First-principles data

With HSE06+SOC, we obtain for holes in the valence band of ScSbSe3 in #11 a 600 K Seebeck coefficient when doped to 1e+18 carriers per cubic centimeter of 514 μV/K, a 600 K Seebeck coefficient when doped to 1e+19 carriers per cubic centimeter of 317 μV/K, a 600 K Seebeck coefficient when doped to 1e+20 carriers per cubic centimeter of 136 μV/K and a 600 K Seebeck coefficient when doped to 1e+21 carriers per cubic centimeter of 36 μV/K.
Calculations on a Mg2OsH4(110) slab in #63 with r²SCAN+rVV10 yield a surface ionization potential (IP) of 3.45 eV.
Calculations on Ti6IrGa5 in #71 with r²SCAN yield a shear modulus of 69.6 GPa, a Young's modulus of 178 GPa, a Poisson's ratio (μ) of 0.28, a mass per unit volume of 7.49 g/cc, a bulk modulus of elasticity of 135 GPa and a universal elastic anisotropy index of 0.67.
Calculations on Sr5Mo2N7 in #2 (wavelength: 450) with HSE06 with independent particles, at long wavelengths yield a long-wavelength refractive index (HSE06-IPA) of 2.32 and a zero-frequency IPA birefringence from the HSE06 band structure of 0.151.
With r²SCAN+SOC, we obtain for Li2Pd in P6/mmm (remark: The undoped crystal's own electrons and holes change the coefficient by 10 μV/K or more up to 10²¹ per cm³ at 300 K, up to 10²¹ at 600 K and up to 10²¹ at 900 K, and the second set's often at heavier doping and lower temperature too. Those values, of which some even have their sign reversed, hang on the overlap, and on giving electrons and holes the same relaxation time. HSE06 gives these bands no gap) an intrinsic Seebeck coefficient along the a axis at 300 K of -7 μV/K, an intrinsic Seebeck coefficient along the a axis at 600 K of -15 μV/K, an intrinsic Seebeck coefficient along the a axis at 900 K of -22 μV/K, a Seebeck coefficient along c at zero doping and T = 300 K of -1 μV/K, a Seebeck coefficient along c at zero doping and T = 600 K of -2 μV/K and a Seebeck coefficient along c at zero doping and T = 900 K of -3 μV/K.
Calculations on Co on Ga's site in chalcopyrite AgGaSe2 in I-42d with r²SCAN+rVV10 with HSE06 band edges yield a (0/−) level relative to the valence band maximum of 0.50 eV and a (0/−) level's depth below the conduction band minimum of 0.94 eV.
Calculations on K2SrZn2H8 in R-3m with r²SCAN shifted to the HSE06 gap yield an energy at which direct absorption first reaches 1 per micrometre of 5.16 eV, a calculated excess of the optical onset over the energy gap of 0.20 eV, an energy at which direct absorption first reaches 10 per micrometre of 5.19 eV, a coefficient of direct absorption for 589 nm light of 0.00 per μm and a photovoltaic efficiency limit of a 0.5 μm film from direct optical transitions of 0.0 %.
Calculations on brownmillerite-type Ca2FeGaO5 (absolute temperature 600 K) with r²SCAN+U yield a cubic force at classical thermal amplitudes (% of harmonic) of 24, a percentage of the inverse lifetime of heat-carrying phonons due to four-phonon collisions of 13 and a percentage contribution of tunneling to thermal conductivity of 44.
Calculations on Ba2Sb2O2Se3 in #12 with r²SCAN+rVV10 yield an EFG tensor eigenvalue V_zz for Ba of 4.32 ×10²¹ V/m², a quadrupole asymmetry parameter for barium of 0.21, a magnitude of the Ba quadrupole coupling constant of 24.6 MHz, a highest NQR transition frequency for Ba of 12.4 MHz, an EFG tensor eigenvalue V_zz for Sb of -23.8 ×10²¹ V/m² and a quadrupole asymmetry parameter for antimony of 0.02.
With SevenNet-l3i5 (machine-learned potential), we obtain for CoRh2Pt in #119 a frequency of the lowest Γ-point optical mode (negative values denote imaginary frequencies) of 97.03 cm⁻¹.
With PBEsol+DMFT at 600 K with a fixed double counting, we obtain for SrMg2Fe2Cu2P4 in #107 (double counting: fixed, bands: pbesol, kelvin: 600) a relative DMFT spectral weight of the magnetic ions at the poorer gap edge (taken as 0 for no gap or a gap set by a wide band) of 0.00 %.
With HSE, we obtain for Sc3Rb2CuO6 in #12 (remark: doubtful: the cell and its end members may not have kept one structure) an energy relative to the composition-weighted average of ScCuO2 and ScRbO2 in their R-3m forms of 135.7 meV atom⁻¹.
With r²SCAN+rVV10, we obtain for SrZn2Sb2 in #164 a minimum Zn–Sb interatomic distance of 2.69 Å and a minimum Sr–Sb interatomic distance of 3.32 Å.
With r²SCAN+rVV10 shifted to the HSE06 gap, we obtain for RbAgBiCl6 in #5 a refractive index at 589 nm in a direction 34° from the a axis of 1.70, a refractive index n for 589 nm light polarised at 38° to the c axis of 2.05 and a n (E ∥ b, λ = 589 nm) of 2.15.
With r²SCAN, we obtain for Ca4Mg3Al in #123 an average partial charge on calcium by Bader partitioning of 1.22 e, an average partial charge on magnesium by Bader partitioning of -1.06 e and an average partial charge on aluminum by Bader partitioning of -1.70 e.
Calculations on CaTlSeBr in R3m with MVS yield a calculated E_gap of 2.65 eV.
Calculations on In5Sn4Bi in P4/mmm with r²SCAN yield an average partial charge on indium by Bader partitioning of 0.13 e, an average partial charge on tin by Bader partitioning of -0.12 e and an average partial charge on bismuth by Bader partitioning of -0.18 e.
With r²SCAN, we obtain for YTiCo2 in #123 an ε_2^inter(0.5 eV) of 28, an ε_2^inter(0.75 eV) of 24, an ε_2^inter(1 eV) of 25, an ε_2^inter(1.25 eV) of 25, an ε_2^inter(1.5 eV) of 25 and an ε_2^inter(2 eV) of 23.
Calculations on Rb2CaCl2I2 in #139 ((001) plane strained biaxially by +2%, remaining dimensions unchanged) with DD-RSH-CAM yield a calculated E_gap of 6.78 eV.
Calculations on LaAu3 in #59 with r²SCAN yield a nearest-neighbour spacing d(Au–Au) of 2.86 Å and a minimum La–Au interatomic distance of 3.12 Å.
Calculations on tantalum nitride (10-11) (P-6m2) on a rhombohedral RbPrSe2 (0001) substrate with r²SCAN+rVV10 (remark: this method failed a lab check: work of separation) yield a work of separation per unit area of 0.27 J/m².
With vdW-DF3-opt1, we obtain for a Zn4Al(10-11) slab in #166 (9.6 Å thin film) (remark: doubtful: it includes the strain energy of another functional's geometry) a surface energy of 0.95 J/m².
With GGA-PBEsol, we obtain for V4SiC2S in #187 a frequency of the lowest Γ-point optical mode (negative values denote imaginary frequencies) of 139.4 cm⁻¹, a phonon-limited in-plane resistivity ρ_ab at 300 K of 26.45 micro-ohm cm, a phonon-limited electrical resistivity ρ_c at 300 K of 48.26 micro-ohm cm, a λ_ep of 0.499 and a conduction-electron mean free path at 300 K of 3.880 nm.
Calculations on Ba2NdSbO6 in #148 with r²SCAN yield an EFG tensor eigenvalue V_zz for Sb of 0.191 ×10²¹ V/m² and a quadrupole asymmetry parameter for antimony of 0.00.